Computed values

When amorphous SiO2-Ta2O5-MgO (31.6 mol% MgO and 17 mol% Ta2O5, balance SiO2) is calculated with r²SCAN (remark: a learned potential made the glass), the formation energy per atom is -2.921 eV atom⁻¹. When amorphous Al58Si37La5 oxynitride with 40% N is calculated with r²SCAN (remark: a learned potential made the glass), the formation energy per atom is -2.264 eV atom⁻¹. When amorphous Te48As43Si9 is calculated with r2SCAN+D3 (remark: a learned potential made the glass), the formation energy per atom is 0.082 eV atom⁻¹. When amorphous Si42Al30Mg15Y13 oxynitride with 21% N is calculated with r²SCAN (remark: a learned potential made the glass), the formation energy per atom is -2.682 eV atom⁻¹. When amorphous Si63Sc27Ti10 oxynitride with 19% N is calculated with r²SCAN (remark: a learned potential made the glass), the formation energy per atom is -2.728 eV atom⁻¹. When amorphous Ta2O5-SiO2-Al2O3-Sc2O3 (35.5 mol% Ta2O5, 15.3 mol% Al2O3 and 10.5 mol% Sc2O3, balance SiO2) is calculated with r²SCAN (remark: a learned potential made the glass), the formation energy per atom is -3.053 eV atom⁻¹. We ran r²SCAN on amorphous SiO2-MgO-La2O3-Al2O3 (33.5 mol% MgO, 10.2 mol% La2O3 and 9.6 mol% Al2O3, balance SiO2) (remark: a learned potential made the glass) and found that its formation energy per atom is -3.118 eV atom⁻¹. We ran r2SCAN+D3 on amorphous Te74Ge26 (remark: a learned potential made the glass) and found that its formation energy per atom is 0.066 eV atom⁻¹.